monoclinic As2BiIn4Sb (C2) / DFT (r2SCAN) / volume of the conventional unit cell (48 atoms) 1564 Å³
C15b Laves phase Cu4MgSn / DFT (r2SCAN) / volume of the conventional unit cell (Z = 4) 341.5 Å³ / volume per atom 14.23 Å³
HfPt6Ga (P4/mmm) / DFT (r2SCAN) / volume of the conventional unit cell (8 atoms) 124.3 Å³
rhombohedral CrO3Y (R3c) / SevenNet-0 (machine-learned potential) / volume of the conventional unit cell (hexagonal axes) 347.7 Å³ / number of atoms in the cell 30
monoclinic BiLaO6Sb (P21/c) / r²SCAN+rVV10 / volume of the conventional unit cell (72 atoms) 1003 Å³
hexagonal AsCrPr2Sb (P63/mmc) / DFT (PBE) / volume of the conventional unit cell 268.6 Å³ / number of atoms in the cell 10
tetragonal Be2Ta3 (P4/mbm) / DFT (r2SCAN) / volume of the conventional unit cell (10 atoms) 140.7 Å³
triclinic Hg2O4S4 (P-1) / r²SCAN+rVV10 / volume of the conventional unit cell (20 atoms) 359.0 Å³
NaBa3AuO6 (R-3c) / DFT (r2SCAN) / volume of the conventional unit cell (hexagonal axes, 66 atoms) 1071 Å³
tetragonal ordered Ni2Ge0.5Si0.5 (P4/mmm) / PET-OMat-S (machine-learned potential) / volume of the conventional unit cell 77.94 Å³ / number of atoms in the cell 6 / volume per atom 12.99 Å³
Ta2Nb2CN (P3m1) / PET-OMat-S (machine-learned potential) / volume of the conventional unit cell (Z = 1) 83.60 Å³
cubic C2GaInMn6 (Fm-3m) / DFT (r2SCAN) / volume of the conventional unit cell 521.6 Å³ / number of atoms in the cell 40
triclinic AlCu3Ga4N4V12 (P1) / DFT (r2SCAN) / volume of the conventional unit cell (Z = 1) 275.8 Å³ / volume per atom 11.49 Å³
monoclinic CdPb3S4 (C2/m) / DFT-LDA / volume of the conventional unit cell (16 atoms) 372.5 Å³
rhombohedral CaCl6Li2Pb (R3) / DFT (PBEsol) / volume of the conventional unit cell (hexagonal axes) 699.5 Å³ / number of atoms in the cell 30
triclinic Au4Mg2S5Se3 (P1) / WC / volume of the conventional unit cell 281.8 Å³ / number of formula units Z 1